{"formula": "Ag2 Hg1 S3 Se1 Si1", "sg": "Cm, No. 8", "xc": "r2SCAN", "remark": "signs depend on the cell's orientation", "piezoelectric strain coefficient d11 [pC/N]": -7.7, "piezoelectric strain coefficient d12 [pC/N]": 8.7, "piezoelectric strain coefficient d13 [pC/N]": 3.9, "piezoelectric strain coefficient d15 [pC/N]": 21.5, "piezoelectric strain coefficient d24 [pC/N]": -21.8, "piezoelectric strain coefficient d26 [pC/N]": 9.1}
{"formula": "Ag2 Ni1 O4 Rh1", "sg": "P2/m, No. 10", "xc": "r²SCAN+U", "net magnetization [T]": 0.12, "spin polarisation at the Fermi level [%]": 100}
{"formula": "Au4 Ca2 Ga1 Ge3", "sg": "P-4m2, No. 115", "case": "at 4 GPa", "xc": "PBEsol", "cell volume per atom [Å^3/atom]": 19.2}
{"formula": "YRh3", "sg": "R-3m", "xc": "r2SCAN", "formation energy [eV/atom]": -0.59}
{"formula": "m-TaS3 (1 0 -1)", "case": "outermost layer S, subsurface 2 S", "xc": "r²SCAN+rVV10", "work function φ [eV]": 4.87}
{"formula": "Cu1 Sb3 Zr5", "sg": "P63/mcm, No. 193", "xc": "r2SCAN", "root-mean-square displacement of zirconium along the c axis at 298 K [Å]": 0.070, "Zr RMS displacement ⊥ c at 298 K [Å]": 0.070, "root-mean-square displacement of copper along the c axis at 298 K [Å]": 0.103, "Cu RMS displacement ⊥ c at 298 K [Å]": 0.082, "root-mean-square displacement of antimony along the c axis at 298 K [Å]": 0.075, "Sb RMS displacement ⊥ c at 298 K [Å]": 0.067}
{"formula": "Bi2 Br9 Cs2 K1", "sg": "P-3m1, No. 164", "xc": "r²SCAN shifted to the HSE06 gap+SOC", "ordinary index n_o at 589 nm (E ⊥ c)": 2.37, "refractive index n_c at 589 nm": 2.38}
{"formula": "Cu1 Li2 Sb1", "sg": "F-43m, No. 216", "xc": "r2SCAN", "gravimetric heat capacity at constant volume (298 K) [J/(g K)]": 0.453}